Calculated properties

Within r2SCAN+SOC, electron transport in Ca5Ga2Sb6 [No. 55] (remark: The undoped crystal's own electrons and holes change the coefficient by 10 μV/K or more up to 10¹⁹ per cm³ at 300 K, up to 10²⁰ at 600 K and up to 10²⁰ at 900 K, and the second set's often at heavier doping and lower temperature too. Those values hang on the gap, and on giving electrons and holes the same relaxation time. r2SCAN usually makes a gap too narrow. HSE06 gives these bands a gap of 0.30 eV) is found to have a S at carrier concentration 1e+18 cm⁻³ and T = 900 K of -13 μV K⁻¹, a S at carrier concentration 1e+19 cm⁻³ and T = 900 K of -25 μV K⁻¹, a S at carrier concentration 1e+20 cm⁻³ and T = 900 K of -98 μV K⁻¹ and a S at carrier concentration 1e+21 cm⁻³ and T = 900 K of -34 μV K⁻¹.

The (110) surface plane of Mg3Nb15Sn2 [No. 115] was studied in DFT (r2SCAN), where its surface energy σ equals 1.9 J m-2.

B2 uranium monoarsenide was studied in DFT (r2SCAN), where its net magnetic moment μ equals 1.5 μB/atom.

C26H48Cl2P2Pd [No. 1] was studied in r2SCAN+rVV10, where its hole effective mass along the a axis equals 5.5 m_0.